1. PrH$_{3}$ (I4/mmm, no. 139): DFT (r2SCAN) unit cell volume 82.40 Å³, number of atoms in the cell 8
2. Sn$_{2}$Mn$_{6}$YGe$_{4}$ (P-6m2, no. 187): DFT (PBE) volume of the unit cell 204.5 Å³, number of atoms in the cell 13, volume per atom 15.73 Å³
3. SnHgS (Pmn2$_{1}$, no. 31): PET-OMAD-S (machine-learned potential) cell volume V (6 atoms) 158.6 Å³
4. Fe$_{2}$AgOF$_{5}$ (Pmma, no. 51): r2SCAN+U volume of the conventional unit cell (Z = 2) 237.6 Å³, volume per atom 13.20 Å³